Q: What does r2SCAN+rVV10 give for monoclinic Rb2NbI4Cl2 in C2/m, monoclinic?
A: The dNN(Nb–Cl) is 2.36 Å, the dNN(Nb–I) is 2.84 Å and the dNN(Rb–Cl) is 3.52 Å.

Q: What does r2SCAN+rVV10 give for monoclinic Ba6AuN2 in C2/m, monoclinic?
A: The dNN(Ba–N) is 2.70 Å and the dNN(Ba–Au) is 3.15 Å.

Q: What does DFT (r2SCAN) give for Y3NbPd12 in P4/mmm?
A: The dNN(Nb–Pd) is 2.74 Å, the nearest-neighbour spacing d(Pd–Pd) is 2.74 Å and the dNN(Y–Pd) is 2.85 Å.

Q: What does DFT (r2SCAN) give for rhombohedral WPd2Au in R-3m, rhombohedral?
A: The dNN(W–Pd) is 2.73 Å and the nearest-neighbour spacing d(Au–Au) is 2.81 Å.

Q: What does DFT (r2SCAN) give for tetragonal CaNiRuP2 in I-4m2, tetragonal?
A: The dNN(Ni–P) is 2.32 Å, the dNN(Ru–P) is 2.32 Å and the dNN(Ca–P) is 3.02 Å.

Q: What does DFT (r2SCAN) give for TiCoAl5 in P4/mmm?
A: The dNN(Co–Al) is 2.40 Å, the nearest-neighbour spacing d(Al–Al) is 2.60 Å and the dNN(Ti–Al) is 2.80 Å.

Q: What does r2SCAN+rVV10 give for orthorhombic bromine(I) fluoride (BrF) in P212121, orthorhombic?
A: The dNN(Br–F) is 1.84 Å.

Q: What does r2SCAN+rVV10 give for trigonal La6Co2Rh in P-31m, trigonal?
A: The dNN(La–Co) is 2.75 Å and the dNN(La–Rh) is 2.84 Å.